At the DFT-r2SCAN level, Cr4SnS8 [F-43m, cubic] shows an incompressibility of 60 GPa.

According to DFT-r2SCAN, Cu2As [P4/nmm, tetragonal] has an incompressibility of 120 GPa.

At the DFT-r2SCAN level, LaNi2B [P6_222, hexagonal] shows an incompressibility of 127 GPa.

According to DFT-r2SCAN, CaZrAs [P4/nmm, tetragonal] has an incompressibility of 73 GPa.